Computed values

According to r2SCAN+U, TaVO4 in C2/m has a quadrupole coupling size (V) of 9.64 MHz and a highest NQR line (V) of 2.04 MHz.